Simulation summary

Task: estimate the hybrid DFT (HSE06) result for substitutional Sn on the Pb site (site 3 of 3) in trigonal Pb3HfZr2O9 [P3m1] (1 in 9).
Answer: computed widest gap near the Fermi level 3.767 eV and computed gap between filled and empty levels 3.767 eV

Task: estimate the DFT (r2SCAN) result for Li7Nb12O24 [P-1].
Answer: density 5.49 g/cm³, energy above competing phases 75 meV/atom, cohesive energy 6.23 eV/atom and states at Fermi level 0.14 per eV per atom

Task: estimate the DFT (r2SCAN) result for Ta2SiO6 [P42/mnm] (temperature: 300, grain: 20).
Answer: lattice thermal conductivity in its best direction at 300 K by the Boltzmann equation in r2SCAN 29.06 W/(m K), mean lattice thermal conductivity with one isotope of each element at 300 K by the Boltzmann equation in r2SCAN 26.31 W/(m K), share of the heat-carrying phonons' scattering that is by four-phonon collisions at 300 K by the Boltzmann equation in r2SCAN 2.5 %, free path beyond which half of the heat is carried at 300 K by the Boltzmann equation in r2SCAN 108.9 nm, lattice thermal conductivity along a at 300 K by the Boltzmann equation in r2SCAN 24.86 W/(m K) and lattice thermal conductivity along b at 300 K by the Boltzmann equation in r2SCAN 24.86 W/(m K)

Task: estimate the DFT (r2SCAN) result for tetragonal HfZr2Ni2 [P4/mbm].
Answer: interband ε2 (0.5 eV) 99, interband ε2 (0.75 eV) 64, interband ε2 (1 eV) 58, interband ε2 (1.25 eV) 43, interband ε2 (1.5 eV) 32 and interband ε2 (2 eV) 18

Q: What does hybrid DFT (HSE06) give for Ge on the S site in tetragonal germanium disulfide [I-42d]?
A: The transition level above valence band (+2/0) is 1.24 eV, the transition level below conduction band (+2/0) is 2.46 eV, the transition level above valence band (0/-2) is 2.55 eV and the transition level below conduction band (0/-2) is 1.15 eV.

Q: What does r2SCAN+rVV10 give for trigonal ordered W0.25Mo0.75Te0.5Se1.5 [P3m1] (at 600 K)?
A: The median speed (heat carriers along the best direction) is 2.3 km/s and the median lifetime (heat carriers along the best direction) is 16 ps.

Task: estimate the DFT (r2SCAN) result for Rb2TlErF6 [P21/c].
Answer: volume 20.4 Å³ per atom

Task: estimate the DFT (r2SCAN) result for Zr6ZnC4 [Cmcm].
Answer: permittivity at 633 nm (ε1) 5.7 and permittivity at 633 nm (ε2) 14

Q: What does DFT (r2SCAN) give for trigonal Ni3AlO6 [P-3m1]?
A: The volume is 9.8 Å³ per atom.

Task: estimate the r2SCAN+rVV10 result for WS2(0001)/LaOF(101).
Answer: work of separation 0.350 J/m², shortest distance across 2.93 Å and interface dipole 0.0498 eV

Q: What does DFT (r2SCAN) give for triclinic potassium metaarsenate [P-1]?
A: The distance to the next valence band is 0.00 eV.

Q: What does r2SCAN with HSE06 band edges give for substitutional Nd on the Ba site in orthorhombic Ba2Ge [Pnma] (site 4c at 0.15 0.25 0.58, in the growth that favours it most) (remark: further charges may be stable)?
A: The formation energy with Fermi level at valence band top (charge +1) is -0.26 eV and the formation energy with Fermi level at valence band top (charge 0) is 0.05 eV.

Task: estimate the DFT (r2SCAN) result for cubic NbSb [P2_13].
Answer: computed band gap with spin-orbit coupling 0.00 eV

Q: What does hybrid DFT (HSE06) give for a missing O atom complexed with substitutional Ca on the Zr site in monoclinic zirconia?
A: The transition level above valence band (0/-1) is 4.23 eV, the transition level below conduction band (0/-1) is 0.98 eV, the transition level above valence band (-1/-2) is 4.84 eV and the transition level below conduction band (-1/-2) is 0.36 eV.

Task: estimate the DFT (r2SCAN) result for trigonal Pd5ZnAl5 [P3m1].
Answer: magnetic moment 0.00 μB per atom

Q: What does r2SCAN+rVV10 give for orthorhombic Tl3Se2S [Immm]?
A: The states at the Fermi level per eV per atom of its element (Tl 6s) is 0.24, the states at the Fermi level per eV per atom of its element (Tl 6p) is 0.087, the states at the Fermi level per eV per atom of its element (Se 4p) is 0.42 and the states at the Fermi level per eV per atom of its element (S 3p) is 0.35.

Q: What does PET-OMat-S (machine-learned potential) give for orthorhombic YAgTe2 [P2_12_12_1]?
A: The lowest optical phonon at the zone centre (negative if imaginary) is 30.72 cm⁻¹.

Q: What does r2SCAN+rVV10 give for cubic Rb2KAlCl6 [Fm-3m]?
A: The field gradient Vzz (Rb) is 0.00 ×10²¹ V/m², the field gradient Vzz (K) is 0.00 ×10²¹ V/m², the field gradient Vzz (Al) is 0.00 ×10²¹ V/m², the field gradient Vzz (Cl) is 9.47 ×10²¹ V/m², the field gradient's asymmetry (Cl) is 0.00 and the quadrupole coupling size (Cl) is 18.7 MHz.

Q: What does DFT (r2SCAN) give for orthorhombic WMo2Ru5 [Fmm2]?
A: The wavelength (dip in reflectance) is 620 nm and the reflectance (dip in reflectance) is 63 %.

Task: estimate the DFT (r2SCAN) result for tetragonal Y2RhIr3Si4 [P-4m2].
Answer: width of hyperbolic range 0.00 eV and mean interband ε2 from 800 to 2500 nm 36

Q: What does r2SCAN+rVV10 give for AgCl(100)/GaAs(100), coincidence cell 2?
A: The work of separation is 1.01 J/m², the shortest distance across is 2.56 Å and the interface dipole is -0.594 eV.

Q: What does r2SCAN+SOC give for Co2MnSn [Fm-3m]?
A: The orbital moments (spins along a, Co) is 0.028 μB and the orbital moments (spins along a, Mn) is 0.014 μB.

Task: estimate the DFT (r2SCAN) result for orthorhombic VSnS3Se [Ima2] (-2% biaxial strain in the (001) plane).
Answer: magnetic moment 0.17 μB per atom

Q: What does HSE06+SOC give for triclinic Cu3AuS2 [P1]?
A: The undoped Seebeck coefficient (best conducting, 600 K) is 124 μV/K, the undoped Seebeck coefficient (best conducting, 900 K) is -20 μV/K, the undoped Seebeck coefficient (second, 600 K) is -656 μV/K, the undoped Seebeck coefficient (second, 900 K) is -449 μV/K, the undoped Seebeck coefficient (third, 600 K) is 126 μV/K and the undoped Seebeck coefficient (third, 900 K) is -3 μV/K.

Task: estimate the a dielectric-dependent hybrid+SOC result for SrTiO3/KNbO3 on SrTiO3(001).
Answer: hole barrier from the first layer into the second 0.245 eV, computed first layer's gap 3.447 eV and computed second layer's gap 2.983 eV

Task: estimate the HSE06+SOC result for LaMgCuP2 [P3m1].
Answer: undoped carriers of each sign (600 K) 4e+15 per cm³ and undoped carriers of each sign (900 K) 2.4e+17 per cm³

Q: What does DFT (r2SCAN) give for hexagonal Ti5Cu [P-62m]?
A: The interband ε2 (0.5 eV) is 73, the interband ε2 (0.75 eV) is 61, the interband ε2 (1 eV) is 45, the interband ε2 (1.25 eV) is 40, the interband ε2 (1.5 eV) is 37 and the interband ε2 (2 eV) is 28.

Task: estimate the hybrid DFT (HSE06) result for substitutional vanadium on the Si site in hexagonal silicon pyrophosphate [P6_3/m].
Answer: transition level above valence band (+1/0) 1.42 eV, transition level below conduction band (+1/0) 6.77 eV, transition level above valence band (0/-1) 3.49 eV, transition level below conduction band (0/-1) 4.69 eV, transition level above valence band (-1/-2) 6.77 eV and transition level below conduction band (-1/-2) 1.42 eV

Q: What does DFT (r2SCAN) give for hexagonal K2Au [P6/mmm] (on the lattice of K2Cu)?
A: The computed band gap is 0.00 eV.

Q: What does r2SCAN+rVV10 give for monoclinic ordered Cs2Ge0.5Si0.5S3 [Cm]?
A: The electrons per atom (filled shells, Cs 5p) is 6.0, the band centre from the valence band top (filled shells, Cs 5p) is -7.47 eV, the electrons per atom (filled shells, Ge 4s) is 1.2, the band centre from the valence band top (filled shells, Ge 4s) is -9.61 eV, the electrons per atom (filled shells, Ge 4p) is 2.2 and the electrons per atom (filled shells, Si 3p) is 2.2.

Task: estimate the DFT (r2SCAN) result for monoclinic FeIr [Cm].
Answer: states at the Fermi level 0.72 per eV per atom

Task: estimate the r2SCAN with HSE06 band edges result for Cu on Sc's site in CuScHfSe4 [Imma] (in the growth that favours it most) (remark: further charges may be stable).
Answer: formation energy with Fermi level in mid gap 1.02 eV